Computed values

compound; space group; functional; first-step mass loss due to Se release [%]
ScInSe2; R-3m; r²SCAN+rVV10; 12.4